Computed values

B2 Cs1 Rh2 [I4/mmm, tetragonal] by r2SCAN+rVV10 → unit cell volume 200.4 Å³, number of formula units Z 2
Cl3 In1 K2 [Immm, orthorhombic] by LDA → unit cell volume (Z = 2) 344.7 Å³, volume per atom 28.73 Å³
Hf4C3Br2 [P-3m1] by r2SCAN → unit cell volume 150.0 Å³, number of atoms in the cell 9
ordered Zr0.5Ti1.5WSi2 [Amm2, orthorhombic] by r2SCAN → unit cell volume (20 atoms) 306.1 Å³, volume per atom 15.31 Å³